With r2SCAN+U, we obtain for tetragonal CoCaN (P4/mmm) (remark: without LO-TO splitting) a highest optical phonon frequency at Γ of 775 cm-1.

With HSE06 hybrid DFT, we obtain for SrLaZnNbO6 (P1) (on the lattice of BaLaZnNbO6) (remark: without LO-TO splitting) a highest optical phonon frequency at Γ of 756 cm-1.

With r2SCAN meta-GGA, we obtain for trigonal ZnMg2O3 (P-3m1) (remark: without LO-TO splitting) a highest optical phonon frequency at Γ of 635 cm-1.

Calculations on tetragonal BiTaMg (P4/nmm) with DFT (PBEsol) (remark: without LO-TO splitting) yield a highest optical phonon frequency at Γ of 237 cm-1.